Ga6P3Sb2As [#8]; HSEsol; volume of the unit cell: 546.3 Å³; number of formula units Z: 2
Hf2ZrBa3O9 [#123]; LDA; cell volume V (15 atoms): 211.1 Å³; volume per atom: 14.07 Å³
SnHfS2Se2 [#44]; GGA-PBEsol; cell volume V (24 atoms): 585.5 Å³
Ni6GdAs4 [#187]; PBE+U; volume of the conventional unit cell (Z = 1): 154.8 Å³
WHfC2 [#164]; r²SCAN; conventional cell volume (Z = 1): 47.39 Å³; volume per atom: 11.85 Å³
wurtzite magnesium selenide; PET-MAD-S 1.6 (machine-learned potential); volume of the conventional unit cell: 105.6 Å³; number of atoms in the cell: 4; volume per atom: 26.39 Å³
Ga2RhZr [#63]; r²SCAN; cell volume: 262.7 Å³; number of atoms in the cell: 16
PtNiZr2 [#26]; HSE; unit cell volume: 142.7 Å³; number of formula units Z: 2; volume per atom: 17.84 Å³
Ga4RhLa [#51]; r²SCAN+rVV10; unit cell volume (12 atoms): 224.0 Å³
Bi2CaTeSe3 [#156]; r²SCAN; unit-cell volume: 1923 Å³; number of atoms in the cell: 63; volume per atom: 30.53 Å³
Zr4TiNb3Ge4 [I-42m]; HSE; unit-cell volume (Z = 2): 440.8 Å³; volume per atom: 18.37 Å³
CsCuTlBi [R3m]; GGA-PBEsol; conventional cell volume (hexagonal axes): 403.1 Å³; number of atoms in the cell: 12
CuRu4 [#87]; r²SCAN; unit cell volume (Z = 2): 132.9 Å³
indium monophosphide; Vashishta (force field); cell volume (Z = 4): 202.1 Å³; volume per atom: 25.26 Å³
PbSn3Se4 [#221]; LDA; cell volume V (8 atoms): 207.2 Å³
TaScAl2O7 [#65]; GGA-PBE; volume of the conventional unit cell: 242.4 Å³; number of atoms in the cell: 22